First-principles data

Formula  Symmetry  Case  Functional  Remark  Result
Zr2RhPt intermetallic  Amm2, no. 38  -  DFT (r2SCAN)  -  DOS at EF with SOC 0.70 per eV per atom; cohesive energy with SOC 6.42 eV atom⁻¹
SrMg2S3  P-3m1  -  DFT (r2SCAN)  -  electronic band gap at the r2SCAN level without SOC 3.00 eV
K2NiF4-type calcium orthosilicate  -  oxygen vacancy (V_O), on the 4c site with fractional coordinates (0, 0.5, 0)  DD-RSH-CAM  further charges may be stable  ε(+2/+1) − Ev 4.57 eV; Ec − ε(+2/+1) 3.35 eV; ε(+1/0) − Ev 4.90 eV; Ec − ε(+1/0) 3.03 eV
yttrium tin selenide (Y2SnSe)  I41/amd, no. 141  -  r2SCAN+rVV10  -  density 5.78 g/cm³; E_hull (compound itself excluded from the hull) 2 meV/atom; cohesive energy Ec 5.22 eV atom⁻¹; N(EF) 0.17 per eV per atom
YAuOTe  Cmme, no. 67  -  DFT (r2SCAN)  -  Vzz at the Y nucleus 8.73 ×10²¹ V/m²; asymmetry parameter η of the Y EFG tensor 0.23; Vzz at the O nucleus -0.38 ×10²¹ V/m²; asymmetry parameter η of the O EFG tensor 0.61; magnitude of e²qQ/h at the O site 0.234 MHz; highest nuclear quadrupole resonance frequency of oxygen 0.066 MHz
rubidium rhenium chloride (Rb2ReCl6)  Fm-3m, no. 225  (111)-oriented surface, 11.5 Å thick  HSEsol  not the ground state  calculated E_gap 2.90 eV
Ta6CrGa2 intermetallic  P-62m, no. 189  -  DFT (r2SCAN)  -  calculated E_gap 0.00 eV
Th3B2C3  P2/m, no. 10  -  DFT (r2SCAN)  -  elastic constant C44 61.5 GPa; elastic constant C55 81.1 GPa; elastic constant C66 97.1 GPa; elastic constant C15 -13.8 GPa; elastic constant C25 6.0 GPa; elastic constant C35 -25.8 GPa
MnZr(AsO4)2  I-4m2  -  r2SCAN+U  -  n(Mn 3d) per atom summed over filled states 5.1; centroid of the occupied Mn 3d PDOS (E_VBM = 0) -1.67 eV; n(Zr 4d) per atom summed over filled states 1.7; centroid of the occupied Zr 4d PDOS (E_VBM = 0) -4.62 eV; n(As 4s) per atom summed over filled states 0.5; centroid of the occupied As 4s PDOS (E_VBM = 0) -9.54 eV
ZrNbAl intermetallic  Pmmm, no. 47  -  DFT (r2SCAN)  -  net magnetic moment μ 0.00 μB per atom
magnesium indium tin selenide (MgIn4SnSe8)  R3m, no. 160  -  r2SCAN+rVV10  -  average Bader volume per Mg atom 7.2 Å^3; average Bader volume per In atom 18.5 Å^3; average Bader volume per Sn atom 21.0 Å^3; average Bader volume per Se atom 34.3 Å^3
platinum aluminum oxide (Pt3AlO8)  R-3m, no. 166  -  r2SCAN+rVV10  -  Vzz at the Al nucleus 2.16 ×10²¹ V/m²; asymmetry parameter η of the Al EFG tensor 0.00; magnitude of e²qQ/h at the Al site 7.65 MHz; highest nuclear quadrupole resonance frequency of aluminum 2.30 MHz